Computed values

According to EAM (force field), Co2Cu (I4/mcm, #140) has a volume of the conventional unit cell (Z = 4) of 145.1 Å³ and a volume per atom of 12.09 Å³.